Q: What does DFT-r2SCAN give for RbTiF₅ [Pmma, orthorhombic]?
A: The volume of the conventional unit cell (28 atoms) is 430.4 Å³.

Task: estimate the r2SCAN+rVV10 result for vacancy-ordered double perovskite Cs2TeCl6 [Fm-3m].
Answer: volume of the conventional unit cell 1117 Å³ and number of atoms in the cell 36

Q: What does DFT-PBEsol give for InGa₂N₃ [Imm2, orthorhombic]?
A: The volume of the conventional unit cell is 151.4 Å³, the number of atoms in the cell is 12 and the volume per atom is 12.61 Å³.

Task: estimate the revTPSS result for Cu4CoIn3Te8 [P-4].
Answer: volume of the conventional unit cell (16 atoms) 457.1 Å³

Q: What does DFT-r2SCAN give for Lu₄SnSiS₂ [I-4m2, tetragonal]?
A: The volume of the conventional unit cell is 365.1 Å³ and the number of atoms in the cell is 16.

Task: estimate the SevenNet-l3i5 (machine-learned potential) result for SrTiSn₃ [P6₃/mmc, hexagonal].
Answer: volume of the conventional unit cell 264.8 Å³, number of atoms in the cell 10 and volume per atom 26.48 Å³

Task: estimate the DFT-PBEsol result for CdGaAsSe [R3m, rhombohedral].
Answer: volume of the conventional unit cell (hexagonal axes, 12 atoms) 302.5 Å³

Task: estimate the DFT-PBE result for Sn [P6₃/mmc, hexagonal].
Answer: volume of the conventional unit cell (8 atoms) 291.6 Å³

Q: What does DFT-r2SCAN give for Cs2TaBr6 [P-3m1]?
A: The volume of the conventional unit cell (9 atoms) is 316.7 Å³.

Task: estimate the DFT-PBE result for SrAl₂HfO₆ [R32, rhombohedral].
Answer: volume of the conventional unit cell (hexagonal axes, 30 atoms) 314.3 Å³ and volume per atom 10.48 Å³

Task: estimate the DFT-PBEsol result for Y₂TaNbPb₂ [P-4m2, tetragonal].
Answer: volume of the conventional unit cell 142.4 Å³ and number of formula units Z 1

Q: What does r2SCANh give for Bi₈Ga₁₄HfRuO₃₆ [P2, monoclinic]?
A: The volume of the conventional unit cell (Z = 1) is 793.2 Å³.

Q: What does DFT-PBEsol give for NiPd₃Pt₄Bi₈ [P-3m1, trigonal]?
A: The volume of the conventional unit cell (Z = 1) is 351.8 Å³.

Task: estimate the DFT-HSE06 result for RaAg2SnSe4 [I222].
Answer: volume of the conventional unit cell 479.6 Å³, number of atoms in the cell 16 and volume per atom 29.98 Å³

Q: What does DFT-r2SCAN give for Ga₂NAs [P3m1, trigonal]?
A: The volume of the conventional unit cell (Z = 2) is 133.6 Å³.

Q: What does r2SCAN+rVV10 give for Be₈O₂N₃F₃ [P-3m1, trigonal]?
A: The volume of the conventional unit cell (16 atoms) is 116.2 Å³.

Task: estimate the r2SCAN+D3 result for rhombohedral BiI3 [R-3].
Answer: volume of the conventional unit cell (hexagonal axes, Z = 6) 1046 Å³

Task: estimate the PET-OMat-S+D3(BJ) (machine-learned potential) result for NaCl-type GaN.
Answer: volume of the conventional unit cell (Z = 4) 76.29 Å³ and volume per atom 9.537 Å³

Task: estimate the DFT-PBEsol result for InGa5P2Bi4 [P3m1].
Answer: volume of the conventional unit cell 340.4 Å³, number of formula units Z 1 and volume per atom 28.37 Å³

Task: estimate the DFT-PBE result for Ca₃PCl₃ [Pm-3m, cubic].
Answer: volume of the conventional unit cell 186.1 Å³ and number of formula units Z 1

Task: estimate the r2SCAN+rVV10 result for CaSn₂I₆ [R-3m, rhombohedral].
Answer: volume of the conventional unit cell (hexagonal axes, Z = 3) 1096 Å³

Q: What does PET-OMat-S+D3(BJ) (machine-learned potential) give for Lu₂In₃N₅ [Immm, orthorhombic]?
A: The volume of the conventional unit cell is 258.1 Å³ and the number of formula units Z is 2.

Q: What does DFT-r2SCAN give for BaAlH₅ [Pna2₁, orthorhombic]?
A: The volume of the conventional unit cell (Z = 4) is 328.2 Å³ and the volume per atom is 11.72 Å³.

Task: estimate the PET-OMat-S (machine-learned potential) result for Ta₃Cr₃Ge₂ [R32, rhombohedral].
Answer: volume of the conventional unit cell (hexagonal axes, 24 atoms) 354.0 Å³ and volume per atom 14.75 Å³

Q: What does r2SCAN+rVV10 give for Ge₄SiSe₆ [Cc, monoclinic]?
A: The volume of the conventional unit cell (Z = 4) is 1203 Å³.

Task: estimate the Stillinger-Weber (force field) result for Hg5SeTe4 [R3m].
Answer: volume of the conventional unit cell (hexagonal axes) 975.9 Å³ and number of atoms in the cell 30

Q: What does DFT-r2SCAN give for La₂Ni₄Sb₃P [P-4m2, tetragonal]?
A: The volume of the conventional unit cell is 191.4 Å³ and the number of formula units Z is 1.

Q: What does rev-vdW-DF2 give for In2Si2Te3Se3 [R3]?
A: The volume of the conventional unit cell (hexagonal axes, 30 atoms) is 843.6 Å³.

Task: estimate the r2SCAN+rVV10 result for Nb₆O₁₂I₇ [C2/m, monoclinic].
Answer: volume of the conventional unit cell (Z = 4) 2459 Å³ and volume per atom 24.59 Å³

Task: estimate the DFT-r2SCAN result for Pb₇Se₆Te [R3m, rhombohedral].
Answer: volume of the conventional unit cell (hexagonal axes) 1644 Å³ and number of atoms in the cell 42

Task: estimate the DFT (LDA) result for MgGe₂ [R-3m, rhombohedral].
Answer: volume of the conventional unit cell (hexagonal axes) 184.0 Å³ and number of formula units Z 3

Task: estimate the DFT (LDA) result for AlB2-type MoB₂.
Answer: volume of the conventional unit cell 25.33 Å³ and number of formula units Z 1